Simulation summary

anti-CdI2-type OTi2 / optB88-vdW / unit-cell volume 36.77 Å³ / number of formula units Z 1 / volume per atom 12.26 Å³
Ag2S2SeSn in Cc, no. 9 / hybrid DFT (HSE06) / unit cell volume (24 atoms) 622.1 Å³
Ba4Hf3O10 in I4/mmm, no. 139 / r2SCAN+rVV10 / cell volume V (34 atoms) 520.5 Å³ / volume per atom 15.31 Å³
MoO6Sc3 in R-3, no. 148 / r2SCAN+U / volume of the conventional unit cell (hexagonal axes, 60 atoms) 723.6 Å³
NbS7SeW3 in Pm, no. 6 / PBE+D3(BJ) / unit cell volume (Z = 1) 214.9 Å³
SrPb2Te3 in Immm / PET-MAD-S 1.6 (machine-learned potential) / volume of the conventional unit cell (12 atoms) 429.7 Å³ / volume per atom 35.81 Å³
Ba10Mo10O29 in P4/m, no. 83 / DFT (r2SCAN) / volume of the unit cell 665.9 Å³ / number of formula units Z 1 / volume per atom 13.59 Å³
TaNiPd in P4/nmm / OFR2 / unit cell volume (6 atoms) 85.38 Å³